Computed values

Calculations on Cu$_\text{i}$ diffusion in ZrSiO$_4$ (zircon-type, charge state +1) with RPA+ on r²SCAN's orbitals (remark: this method missed its lab check) yield a migration barrier (along [0 0 1]) of 0.05 eV.
With RPA+ on HSE06's orbitals, we obtain for the lanthanum–vacancy pair moving on the hafnium sublattice in HfO$_2$ (polar orthorhombic, charge state -5) (remark: The r2SCAN search in 96 sites also met a path whose top is at only about 2.7 eV; this method missed its lab check) a migration barrier (within the (0 1 0) plane) of 3.31 eV.
With RPA+ on r²SCAN's orbitals, we obtain for C migration by the interstitial mechanism in ZrO2 (monoclinic, charge -2) (remark: this method missed its lab check) a migration barrier (within the (1 0 0) plane) of 1.98 eV.
With RPA+ on r²SCAN's orbitals, we obtain for As$_\text{i}$ diffusion in SiC (4H, charge state +1, unpaired electrons: 2) (remark: If the spin changes on the way, to 0 unpaired electrons, the barrier in HSE06 could be as low as 3.06 eV; The program warned of lost_moment; this method missed its lab check) a migration barrier (within the (0 0 1) plane) of 2.97 eV.
With RPA+ on HSE06's orbitals, we obtain for O$_\text{i}$ diffusion in BN (hexagonal, charge state -2) (remark: this method missed its lab check) a migration barrier (within the (0 0 1) plane) of 0.39 eV.
Calculations on F$_\text{i}$ diffusion in GeO$_2$ (rutile, charge state -1) with RPA+ on r²SCAN's orbitals (remark: this method missed its lab check) yield a migration barrier (along [0 0 1]) of 0.07 eV.
Calculations on Mn$_\text{i}$ diffusion in Si (space group Fd-3m, no. 227) (diamond-cubic, charge state +1, unpaired electrons: 4) with HSE06 yield a migration barrier (in all three dimensions) of 0.61 eV.